crystal & symmetry & case & method & remark & result \\
\hline
ZnAl10O16 & R3m & O vacancy, site 9b at 0.19 0.81 0.02 & r²SCAN with HSE06 band edges & further charges may be stable & full width at half maximum of the emission band at 300 K for electron capture at charge +2 0.78 eV \\
high-temperature clinoenstatite (MgSiO3) & C2/c & Mg vacancy, site 4e at 0 0.74 0.25 & r²SCAN with HSE06 band edges & - & full width at half maximum of the emission band at 300 K for electron capture at charge -1 0.86 eV \\
scheelite-type CaMoO$_4$ & - & C-on-O substitution (CO) & r²SCAN with HSE06 band edges & further charges may be stable & full width at half maximum of the emission band at 300 K for electron capture at charge +4 0.62 eV \\